We ran HSE06 on CdHg3Te2Se2 [C2] (remark: doubtful: it includes the strain energy of another functional's geometry) and found that its mixing enthalpy with respect to I-42m CdHg3Se4 and I-42m CdHg3Te4 is 6.997 meV/atom. We ran PET-OMat-S (machine-learned potential) on FeIr3Pd3 [Cm, no. 8] (remark: not the ground state) and found that its minimum optical phonon frequency ω_min at the Γ point (imaginary modes negative) is 83.26 1/cm.